r²SCAN with spin–orbit coupling predicts that spinel CdCr2S4 (space group Fd-3m, no. 227) has an orbital moment μL of Cr for spins parallel to the a axis of -0.020 μ_B.

r²SCAN+rVV10 predicts that Cd2SnGeAs4 (space group I-4) has a stiffness coefficient c11 of 86.5 GPa, a stiffness coefficient c12 of 47.8 GPa, a stiffness coefficient c13 of 49.4 GPa, a stiffness coefficient c33 of 79.8 GPa, a stiffness coefficient c44 of 38.1 GPa and a stiffness coefficient c66 of 36.2 GPa.

Experiment gives Cs2Cd3Te4 (Ibam) a band gap of 2.45 eV (single crystal, direct, undoped). B3LYP predicts that orthorhombic Cs2Cd3Te4 (space group Ibam, no. 72) (after r2SCAN+rVV10 structural relaxation) has a calculated band gap Eg of 2.81 eV.

r²SCAN+rVV10 gives C12H15N3O4 (space group P1) an effective electron mass at 13° to the [10−1] direction of 8.7 m₀ and an electron effective mass m* along a direction tilted 20° from the reciprocal axis b* of 22 m₀.

r²SCAN with HSE06 band edges gives gallium-site silicon in tetragonal Ag2GaBSe4 (space group I-4, no. 82) (in the growth limit that most favours this defect) a formation energy with the Fermi level at midgap of 1.27 eV.

PET-OMat-S (machine-learned potential) gives rhombohedral In5N4P (space group R3m, no. 160) (-1.5% uniaxial strain parallel to [0001]) a mean atomic volume of 17.7 Å3/atom.

r²SCAN+rVV10 gives monoclinic Tl2CrU2S6 (space group C2/m, no. 12) a ρ × λ (worst axis) of 537 ×10⁻¹⁶ Ω m² and a charge-current spin polarization Pj of 100 %.

r²SCAN+U predicts that MgNi2O4 (space group Cmcm) has a stiffness coefficient c44 of 97.9 GPa, a stiffness coefficient c55 of 56.9 GPa and a stiffness coefficient c66 of 69.6 GPa.

r²SCAN gives trigonal BiMgIrO6 (space group P-31c, no. 163) an antiferromagnetic transition temperature of 503 K, a mean-field ordering temperature of 724 K, a Weiss constant θ of 581 K, a magnon bandwidth of 273 meV, a maximum magnon velocity of 33 km s⁻¹ and a slowest magnon speed of 11 km s⁻¹.

r²SCAN predicts that Mg2Ir2B (space group P4/mbm) has a magnetic moment per atom of 0.00 μB per atom.

r²SCAN with spin–orbit coupling gives monoclinic Ag2ZnSiO4 (space group Pc, no. 7) (remark: The undoped crystal's own electrons and holes change the coefficient by 10 μV/K or more up to 10¹⁹ per cm³ at 900 K, and the second set's often at heavier doping and lower temperature too. Those values, of which some even have their sign reversed, hang on the gap, and on giving electrons and holes the same relaxation time. r2SCAN usually makes a gap too narrow. HSE06 gives these bands a gap of 2.18 eV; The holes are so heavy that they may hop rather than move in bands, which the calculation assumes) a thermopower S (undoped, T = 600 K) of -736 uV/K and a thermopower S (undoped, T = 900 K) of -503 uV/K.

r²SCAN gives tetragonal HfCoRu2C (space group P4/mmm, no. 123) a Bader volume averaged over Hf sites of 12.5 Å3, a Bader volume averaged over Co sites of 11.4 Å3, a Bader volume averaged over Ru sites of 15.9 Å3 and a Bader volume averaged over C sites of 7.7 Å3.